First-principles data

We ran r2SCAN on La2MgCu3Ge4 in P-4m2 and found that its reflectance (450 nm) is 51 %, its reflectance (550 nm) is 51 %, its reflectance (633 nm) is 52 % and its reflectance (650 nm) is 53 %. We ran r2SCAN on PuNi3-type GdFe3 and found that its reflectance (450 nm) is 51 %, its reflectance (550 nm) is 54 %, its reflectance (633 nm) is 57 % and its reflectance (650 nm) is 57 %. We ran r2SCAN on Sr3Zn2Ge3 in Cmcm and found that its reflectance (450 nm) is 58 %, its reflectance (550 nm) is 51 %, its reflectance (633 nm) is 51 % and its reflectance (650 nm) is 51 %. We ran r2SCAN on AgZn7Al12 in R-3 and found that its reflectance (450 nm) is 90 %, its reflectance (550 nm) is 91 %, its reflectance (633 nm) is 91 % and its reflectance (650 nm) is 91 %. When L12 Fe3Ga in Pm-3m is calculated with r2SCAN, the reflectance (450 nm) is 57 %, the reflectance (550 nm) is 65 %, the reflectance (633 nm) is 72 % and the reflectance (650 nm) is 72 %. When SrMg4Zn in Pmma is calculated with r2SCAN, the reflectance (450 nm) is 77 %, the reflectance (550 nm) is 76 %, the reflectance (633 nm) is 75 % and the reflectance (650 nm) is 74 %. When Y5Ga2Bi in I4/mcm is calculated with r2SCAN, the reflectance (450 nm) is 35 %, the reflectance (550 nm) is 44 %, the reflectance (633 nm) is 49 % and the reflectance (650 nm) is 50 %. When Y4Pd3Pt in Pmm2 is calculated with r2SCAN, the reflectance (450 nm) is 45 %, the reflectance (550 nm) is 49 %, the reflectance (633 nm) is 52 % and the reflectance (650 nm) is 53 %. We ran r2SCAN on Ca2ScAg3 in P4/mmm and found that its reflectance (450 nm) is 45 %, its reflectance (550 nm) is 56 %, its reflectance (633 nm) is 65 % and its reflectance (650 nm) is 65 %. When Nb2Cr3Si in P63/mmc is calculated with r2SCAN, the reflectance (450 nm) is 59 %, the reflectance (550 nm) is 60 %, the reflectance (633 nm) is 62 % and the reflectance (650 nm) is 62 %. We ran r2SCAN on HfNb in Imma and found that its reflectance (450 nm) is 50 %, its reflectance (550 nm) is 51 %, its reflectance (633 nm) is 58 % and its reflectance (650 nm) is 59 %. When Mn4Zn5 in I4/mmm is calculated with r2SCAN, the reflectance (450 nm) is 53 %, the reflectance (550 nm) is 52 %, the reflectance (633 nm) is 54 % and the reflectance (650 nm) is 55 %. When Y4Ni2Ru in C2/m is calculated with r2SCAN, the reflectance (450 nm) is 53 %, the reflectance (550 nm) is 51 %, the reflectance (633 nm) is 51 % and the reflectance (650 nm) is 51 %. When SrMgAu in P-62m is calculated with r2SCAN, the reflectance (450 nm) is 63 %, the reflectance (550 nm) is 66 %, the reflectance (633 nm) is 67 % and the reflectance (650 nm) is 66 %. When Sc3AlSi2 in Immm is calculated with r2SCAN, the reflectance (450 nm) is 45 %, the reflectance (550 nm) is 43 %, the reflectance (633 nm) is 48 % and the reflectance (650 nm) is 48 %. When TiV3Ru4 in Pmmm is calculated with r2SCAN, the reflectance (450 nm) is 64 %, the reflectance (550 nm) is 59 %, the reflectance (633 nm) is 58 % and the reflectance (650 nm) is 58 %.